Calculated properties

* SrIr2In3 [Cmcm]: r²SCAN Sr 4d contribution to N(E_F) in states per eV per Sr atom 0.47, Ir 5d contribution to N(E_F) in states per eV per Ir atom 0.51, In 5s contribution to N(E_F) in states per eV per In atom 0.033, In 5p contribution to N(E_F) in states per eV per In atom 0.30